LaYNb2O8 (I-4); optB88-vdW (remark: doubtful: the cell and its end members may not have kept one structure); enthalpy of mixing ΔH_mix from the I41/a end members LaNbO4 and YNbO4: 12.11 meV per atom